Simulation summary

compound	space group	theory	result
TiTa2Si2	P4/mbm, No. 127	SOGGA11	volume of the conventional unit cell 159.8 Å³; number of formula units Z 2; volume per atom 15.98 Å³
half-Heusler MgCuSb	F-43m	PBE+D3	volume of the conventional unit cell 232.8 Å³; number of atoms in the cell 12